Simulation summary

| Formula | Symmetry | Theory | Result |
|---|---|---|---|
| hexagonal As2 Hf6 Mn1 | P6̄2m | DFT (r2SCAN) | unit-cell volume 171.0 Å³; number of formula units Z 1 |
| tetragonal As2 Cd1 | I4₁22 | hybrid DFT (HSE06) | conventional cell volume 306.4 Å³; number of formula units Z 4 |
| PtGe2 | Fm-3m | hybrid DFT (HSE06) | volume of the unit cell (12 atoms) 216.5 Å³ |
| zinc-blende InP | F-43m | DFT (PBEsol) | unit cell volume (Z = 4) 203.1 Å³; volume per atom 25.38 Å³ |
| hexagonal Mo1 P1 | P6₃/mmc | DFT (PBEsol) | volume of the conventional unit cell 69.20 Å³; number of formula units Z 2 |
| monoclinic C2 Ge2 Si3 Sn1 | Pm | DFT (PBEsol) | volume of the conventional unit cell 124.2 Å³; number of atoms in the cell 8 |
| antifluorite Mg₂Ge | - | DFT (r2SCAN) | unit-cell volume 258.0 Å³; number of formula units Z 4 |
| YBiBr6 | R3 | r2SCAN+rVV10 | unit cell volume (hexagonal axes) 831.8 Å³; number of formula units Z 3 |
| hexagonal BN | - | GFN1-xTB (tight binding) | unit cell volume (4 atoms) 36.76 Å³ |
| orthorhombic Ca1 S4 Zr2 | Cmcm | DFT (r2SCAN) | unit cell volume (Z = 4) 582.7 Å³ |
| orthorhombic Ag3 Ga1 In2 Pd3 Pt3 | Cmm2 | DFT (r2SCAN) | volume of the unit cell 391.4 Å³; number of atoms in the cell 24 |
| monoclinic Al2 Ga1 P2 Sb1 | Cm | MACE-MPA-0 (machine-learned potential) | conventional cell volume 280.9 Å³; number of formula units Z 2 |
| rhombohedral Ba1 Cu1 Zn2 | R3̄m | DFT (PBEsol) | unit cell volume (hexagonal axes, 12 atoms) 271.2 Å³ |
| BiSb3Se2Te4 | R3m | DFT (LDA) | conventional cell volume (hexagonal axes, Z = 3) 891.4 Å³ |
| tetragonal Ga2 N5 Sc2 Y1 | I4̄m2 | PET-OMAD-S (machine-learned potential) | unit cell volume 272.7 Å³; number of formula units Z 2; volume per atom 13.63 Å³ |
| monoclinic Ag1 Cu1 Ga2 S2 Te2 | C2 | HISS | unit cell volume 387.1 Å³; number of formula units Z 2 |
| trigonal Ga7 In1 Se8 | P3m1 | r2SCAN+D3(BJ) | cell volume (16 atoms) 401.4 Å³ |
| rhombohedral Cs1 K3 O2 | R3̄m | hybrid DFT (HSE06) | unit-cell volume (hexagonal axes) 942.5 Å³; number of atoms in the cell 36 |
| rhombohedral Ag2 Cl6 Rh1 | R3̄ | r2SCAN+rVV10 | unit-cell volume (hexagonal axes, 27 atoms) 597.0 Å³ |
| monoclinic Ga2 In2 Se3 Te3 | Cm | HSE06+D3(BJ) | volume of the unit cell 545.0 Å³; number of formula units Z 2; volume per atom 27.25 Å³ |
| tetragonal B2 C2 Tb1 | P4/mbm | DFT (r2SCAN) | unit-cell volume (10 atoms) 102.6 Å³ |
| Mg4HfSnO8 | C2/m | DFT (PBEsol) | cell volume (Z = 2) 325.4 Å³ |
| monoclinic Mo1 N3 Y1 | P2₁/m | PET-MAD-S 1.6 (machine-learned potential) | unit cell volume 155.1 Å³; number of atoms in the cell 10 |
| C54 RuAl₂ | - | PET-MAD-S 1.6 (machine-learned potential) | volume of the unit cell (24 atoms) 331.1 Å³ |
| WMoN2 | P-3m1 | DFT (r2SCAN) | volume of the unit cell 120.8 Å³; number of formula units Z 3 |
| Sr3Al2O6 | I4/mmm | r2SCAN+rVV10 | unit cell volume 281.2 Å³; number of formula units Z 2 |
| Al3Ta3N8 | P-6 | SevenNet-l3i5 (machine-learned potential) | volume of the unit cell (Z = 1) 199.0 Å³; volume per atom 14.21 Å³ |
| hexagonal C2 In1 Nb4 P1 | P6̄m2 | optB88-vdW | cell volume (8 atoms) 119.3 Å³ |
| K3NaO2 | P42/mcm | DFT (r2SCAN) | unit cell volume 234.8 Å³; number of atoms in the cell 12; volume per atom 19.57 Å³ |
| Cs4ZnSb2 | R-3m | SCAN | cell volume (hexagonal axes, 21 atoms) 1113 Å³ |
| rhombohedral Ni1 Pt1 Te2 | R3m | r2SCAN+rVV10 | unit cell volume (hexagonal axes) 256.2 Å³; number of atoms in the cell 12 |
| tetragonal Mg1 Nb1 Ru2 | P4/mmm | DFT (r2SCAN) | unit cell volume 61.44 Å³; number of formula units Z 1 |